* CsRbMnF5 in Pmmm, orthorhombic: r2SCAN+U cell volume 161.9 Å³, number of atoms in the cell 8, volume per atom 20.24 Å³
* VCoGe in Pnma, orthorhombic: DFT-PBEsol unit cell volume (12 atoms) 149.2 Å³, volume per atom 12.43 Å³
* TbZrSb in I4/mmm, tetragonal: DFT-PBEsol unit cell volume (12 atoms) 293.3 Å³
* SrSi in Cmcm, orthorhombic: DFT-PBEsol unit cell volume 213.8 Å³, number of formula units Z 4
* Cu2CoSnS4 in Fmm2, orthorhombic: DFT-PBEsol conventional cell volume (32 atoms) 595.8 Å³
* Pd2AuHg in Fm-3m, cubic: SevenNet-l3i5 (machine-learned potential) volume of the unit cell 279.8 Å³, number of formula units Z 4, volume per atom 17.49 Å³
* Hg2AsF3 in P-1, triclinic: r2SCAN+rVV10 cell volume V (12 atoms) 245.8 Å³
* CoRh6Ag in P4/mmm, tetragonal: DFT-r2SCAN (remark: not the ground state; doubtful) cell volume V 110.9 Å³, number of formula units Z 1, volume per atom 13.87 Å³
* CsCl-type CuPd: EAM (force field) unit-cell volume 27.31 Å³, number of formula units Z 1
* Ac2Br3ClF2 in P3m1, trigonal: r2SCAN+rVV10 unit cell volume (Z = 1) 223.6 Å³, volume per atom 27.95 Å³
* NaCrW2O8 in P2/c, monoclinic: r2SCAN+U volume of the unit cell (Z = 2) 278.4 Å³, volume per atom 11.60 Å³
* Sc3Pd4Zn4 in Immm, orthorhombic: DFT-r2SCAN unit cell volume (Z = 2) 378.0 Å³
* ZrIrCo in Imma, orthorhombic: DFT-PBEsol unit cell volume (Z = 4) 178.0 Å³
* ScTaC2 in R3m, rhombohedral: DFT-PBEsol unit-cell volume (hexagonal axes, 12 atoms) 142.6 Å³
* LiBaSrO6I in R3, rhombohedral: DFT-r2SCAN (remark: doubtful) cell volume (hexagonal axes) 392.6 Å³, number of atoms in the cell 30, volume per atom 13.09 Å³
* FeNiSe2 in Pnnm, orthorhombic: MACE-MPA-0 (machine-learned potential) cell volume 124.7 Å³, number of atoms in the cell 8
* ordered Mg0.75Zn0.25O in P4/mmm, tetragonal: optB86b-vdW volume of the unit cell 76.43 Å³, number of atoms in the cell 8, volume per atom 9.554 Å³
* VIr4Pd3 in I4/mmm: HSEsol volume of the conventional unit cell 219.7 Å³, number of atoms in the cell 16
* Ni2AsBr in P-6m2: DFT-PBEsol volume of the conventional unit cell (4 atoms) 63.03 Å³
* Ti2WNi in Immm, orthorhombic: DFT-HSE06 cell volume V 115.6 Å³, number of atoms in the cell 8, volume per atom 14.46 Å³
* U3Si in I4/mmm, tetragonal: DFT-HSE06 volume of the conventional unit cell (Z = 4) 297.2 Å³, volume per atom 18.57 Å³
* Ag2CdSnS4 in Pm, monoclinic: DFT-r2SCAN unit cell volume 198.6 Å³, number of formula units Z 1
* BaCu2SiS4 in I-42m, tetragonal: PET-MAD-S 1.6 (machine-learned potential) cell volume (16 atoms) 331.7 Å³
* LiCd2Ti6C3 in Cm, monoclinic: PET-OMat-S (machine-learned potential) unit cell volume 360.9 Å³, number of formula units Z 2